DFT results

Ti-Al compound TiAl (space group I4$_1$/amd, No. 141)
functional: r²SCAN
mean atoms-in-molecules (AIM) charge on Ti: 0.80 e
mean atoms-in-molecules (AIM) charge on Al: -0.80 e

α-NaFeO2-type KBiS$_2$, $\mathrm{V_{S}}$ defect
functional: r2SCAN+rVV10 with HSE06 band edges
remark: further charges may be stable
photoluminescence linewidth at 300 K for recombination of a valence-band hole with the defect in charge state 0: 0.40 eV

magnesium aluminum silicide Mg$_2$AlSi (space group P2$_1$/m, No. 11)
functional: r²SCAN
ρλ product along the least favorable axis: 33.8 ×10⁻¹⁶ Ω m²

Cr-Al compound Cr$_5$Al$_8$ (space group R3m, No. 160), Cr 2p XPS peak, reference: chromium, in space group 229
functional: r²SCAN
BE relative to E$_F$: 573.54 eV
BE shift: -0.72 eV
ΔBE (initial-state contribution): -0.89 eV
relaxation contribution to the binding energy shift: 0.17 eV

MoMnRh6 (space group P-6m2), double counting: fixed, bands: r2scan, kelvin: 600
functional: r2SCAN+DMFT at 600 K with a fixed double counting
magnetic-ion share of the DMFT DOS at the gap edge where that share is smaller (0 if gapless or if a wide band sets the gap): 0.00 %

Zn3SeS2 (space group Cc), interstitial Hg
functional: the study of a defect in DD-RSH-CAM (with r2SCAN's lattice and size correction)
E$_C$ − E$_D$ (DD-RSH-CAM): 1.20 eV
deepest defect level from the nearest band edge (DD-RSH-CAM): 1.20 eV

indium gallium selenide InGa$_3$Se$_4$ (space group P6$_3$mc, No. 186)
functional: r2SCAN+rVV10 and r2SCAN
maximum e$_{33}$ over all directions: 0.03 C/m²
largest longitudinal piezoelectric modulus d: 0.9 pC/N
maximum shear piezoelectric coefficient d: 0.5 pC/N
hydrostatic piezoelectric strain coefficient (magnitude): 1.4 pC/N
longitudinal piezoelectric g constant maximised over direction: 15.1 mV m/N
max. coupling kt²: 0.1 %

Ta-Fe compound Ta$_5$Fe (space group C2/m, No. 12)
functional: r²SCAN
shortest Ta–Fe distance: 2.73 Å
shortest Ta–Ta distance: 2.78 Å

Pb$_2$CdS$_2$Se (space group C2/m, No. 12)
functional: GGA-PBEsol
heat of formation: -0.53 eV per atom

Fm-3m TiC(100) on C2/m MnPS3(001)
functional: r2SCAN+rVV10 with HSE06 band edges
remark: this method failed a lab check: a barrier's change between two metals on one substrate
Schottky barrier Φ$_n$: 0.59 eV
Schottky barrier Φ$_p$: 2.40 eV

W-Mo-Pd compound WMoPd$_4$ (space group P4/mmm, No. 123)
functional: GGA-PBEsol
density of states within about 0.2 eV of the Fermi energy: 0.748 states/eV per atom

NaLiCa2Lu2Si2O8F4 (space group I41/acd)
functional: r2SCAN+U ΔSCF, scaled to measurement
energy of the first 4f→5d absorption band of Ce³⁺: 3.17 eV
5d-to-4f radiative transition energy of trivalent cerium: 2.86 eV

AlInGa2As3Sb (space group Amm2), +1.5% biaxial strain in the (001) plane
functional: r²SCAN
lattice constant a: 4.220 Å
b-axis length: 8.492 Å
c lattice constant: 11.67 Å
density ρ: 4.986 g cm⁻³
average nearest-neighbor distance: 2.543 Å
shortest In–neighbor distance in the first coordination shell: 2.605 Å

lanthanum gallium oxide La$_3$GaO$_6$ (space group Cmc2$_1$, No. 36)
functional: r2SCAN shifted to the HSE06 gap
static refractive index n(0): 1.94
optical dielectric constant: 3.78
n at 589 nm: 1.98
long-wavelength Δn: 0.017
optical birefringence at 589 nm: 0.018
Abbe no.: 41

La–O glass (40 at.% La and 60 at.% O), $\mathrm{Pt_{i}}$ defect, mean across sites
functional: HSE
remark: this method failed its lab check; a learned potential made the glass
effective correlation energy U_eff at q = +3: -0.04 eV
effective correlation energy U_eff at q = +2: 1.75 eV
effective correlation energy U_eff at q = +1: -1.07 eV
effective correlation energy U_eff at q = 0: 2.40 eV

R-3m B13C2(01-12) on Cmc21 Ge2ON2(110)
functional: r2SCAN+rVV10
shortest interatomic distance across the interface: 1.51 Å
interfacial dipole: 0.78 eV